Simulation summary

* BaSr₃Sn₂Te₆ in P1: HSE06 volume of the unit cell 450.7 Å³, number of formula units Z 1
* InVO4 in Cmcm: revPBE volume of the conventional unit cell (24 atoms) 347.5 Å³, volume per atom 14.48 Å³
* AgPbP in R3m: SOGGA unit cell volume (hexagonal axes) 254.2 Å³, number of atoms in the cell 9
* CdSeO₃ in R-3c: PBEsol unit cell volume (hexagonal axes) 430.0 Å³, number of atoms in the cell 30, volume per atom 14.33 Å³
* PdIn in P2₁3: LDA unit cell volume (Z = 4) 135.4 Å³
* Sn₃S₄ in Pm-3m: r²SCAN+rVV10 cell volume (7 atoms) 163.7 Å³
* AlSnN₂Br in I-4m2: PBEsol cell volume V (10 atoms) 154.8 Å³
* zinc-blende InSb in F-43m: PET-OMat-S (machine-learned potential) volume of the unit cell (8 atoms) 292.0 Å³, volume per atom 36.50 Å³
* Ba₂MgCu₂ in P4/mbm: r2SCAN conventional cell volume (10 atoms) 306.0 Å³
* La₂SeO₆ in C2/c: MACE-MPA-0+D3(BJ) (machine-learned potential) cell volume V 516.1 Å³, number of atoms in the cell 36, volume per atom 14.34 Å³
* Mg₄IrPtIn₂ in P-6m2: vdW-DF3-opt1 volume of the conventional unit cell (Z = 1) 154.0 Å³
* Cu3CdMnAsO6 in C2: r²SCAN+U conventional cell volume (Z = 2) 300.2 Å³, volume per atom 12.51 Å³
* ZnGa₅O₈ in F-43m: r2SCAN conventional cell volume 593.6 Å³, number of atoms in the cell 56
* Y4AsTeSe2 in P2/m: r²SCAN+rVV10 conventional cell volume (Z = 1) 201.8 Å³, volume per atom 25.22 Å³
* CsRbZn2Br6 in P-6m2: PBE unit cell volume 331.4 Å³, number of formula units Z 1
* Ni₄O₅ in C2/m: r2SCAN conventional cell volume 344.9 Å³, number of formula units Z 4
* RhIn₂ in Fm-3m: LDA unit cell volume (12 atoms) 241.1 Å³, volume per atom 20.09 Å³
* ScAl(BO3)2 in R-3: r2SCAN cell volume V (hexagonal axes) 267.6 Å³, number of formula units Z 3
* Sc₃Zn in Pm-3m: optPBE-vdW volume of the conventional unit cell (Z = 1) 84.96 Å³
* MoNb₉ in P4/mmm: r2SCAN volume of the conventional unit cell (Z = 1) 176.7 Å³
* SrIr₃B₂ in P6/mmm: r²SCAN+SOC cell volume 82.12 Å³, number of formula units Z 1
* NaScS2O8 in P-3m1: r2SCAN conventional cell volume 156.3 Å³, number of atoms in the cell 12
* Na₂PdC₂ in P-3m1: PBEsol conventional cell volume (5 atoms) 89.72 Å³
* Ba₂CuUO₆ in I4/m: HSE06 volume of the conventional unit cell (Z = 2) 296.6 Å³
* TaP in P-6m2: mBEEF volume of the conventional unit cell 30.79 Å³, number of atoms in the cell 2, volume per atom 15.40 Å³
* Te in C2/m: PET-MAD-S 1.6 (machine-learned potential) (remark: doubtful) unit cell volume (6 atoms) 194.8 Å³
* La2NiO4 in I4/mmm: r²SCAN+rVV10 unit cell volume 185.8 Å³, number of atoms in the cell 14
* Pd₄Ni₅ in I4/mmm: PBEsol conventional cell volume 222.7 Å³, number of atoms in the cell 18
* Mn in P6/mmm: PBEsol volume of the unit cell 31.15 Å³, number of atoms in the cell 3, volume per atom 10.38 Å³
* Na₂AlBO₄ in I-4: SevenNet-l3i5 (machine-learned potential) cell volume V 170.3 Å³, number of atoms in the cell 16, volume per atom 10.64 Å³
* Mg2PdH in I4/mcm: PBE unit cell volume 235.0 Å³, number of atoms in the cell 16, volume per atom 14.69 Å³
* LiBaBiICl₅ in P1: PBEsol unit cell volume (Z = 1) 275.5 Å³, volume per atom 30.61 Å³